According to r2SCAN meta-GGA, a neutral Ag monovacancy in Ag₆SiO₄(SeO₄) (space group I4₁/amd, tetragonal) (lattice site 8e, (x, y, z) = (0, 0.25, 0.11), at the Ag-rich chemical potential) has an E_form of 0.74 eV.

According to DFT (PBEsol), a neutral Pd-on-Ga antisite in Zr₂Pd₂Cu₂GaAl (space group P-4m2, tetragonal) (32-atom supercell, referenced to the pure elements) has an E_form of 0.52 eV.

At the optB86b-vdW level, a neutral Se vacancy (site 4 of 4) in Zn3SSe2 (space group Cm) (36-atom cell, from the pure elements) (remark: doubtful: it includes the strain energy of another functional's geometry) shows an E_form of 3.27 eV.

At the r2SCAN meta-GGA level, a neutral Ni-on-Ga antisite in FeCoNiGa (space group I-4m2, tetragonal) (32-atom supercell, referenced to the pure elements) (remark: doubtful: it includes the strain energy of another functional's geometry) shows an E_form of 0.64 eV.